First-principles data

* orthorhombic La<sub>3</sub>Ni<sub>2</sub>Ga<sub>2</sub> [Pbcm, no. 57]: DFT-PBE cell volume 631.7 Å³, number of formula units Z 4